crystal; space group; method; r2SCAN gap with the coupling [eV]
Rb2InHCl6; Cm; r2SCAN + SOC; 4.03
BeSiAsP; I212121; r2SCAN + SOC; 1.10
tetragonal Rb2BaSnTe4; I-42m, #121; r2SCAN + SOC; 1.19
Cs2SrCd2S4; C2/m; r2SCAN + SOC; 2.40
orthorhombic KTaV2O8; Pnma, #62; r2SCAN + SOC; 3.17
rhombohedral RbBrF2; R-3m, #166; r2SCAN + SOC; 3.28
monoclinic K3ScSb2Se6; C2/m, #12; r2SCAN + SOC; 1.49
tetragonal SrAu2S2; I4_1/amd, #141; r2SCAN + SOC; 1.65
monoclinic SrB2O2(OH)4; C2/c, #15; r2SCAN + SOC; 6.01
monoclinic Fr3Rb2Br5; C2/m, #12; r2SCAN + SOC; 4.41
monoclinic C4H7BrINS2; Cc, #9; r2SCAN + SOC; 2.61
Ra2LuO3Cl; P4/nmm; r2SCAN + SOC; 3.62
triclinic C13H14N6O3; P-1, #2; r2SCAN + SOC; 3.25
orthorhombic CsLaTeCl2; Cmcm, #63; r2SCAN + SOC; 1.37
monoclinic Sr2In2O5; C2/m, #12; r2SCAN + SOC; 2.22
orthorhombic C8H9BrO2; Pnma, #62; r2SCAN + SOC; 3.74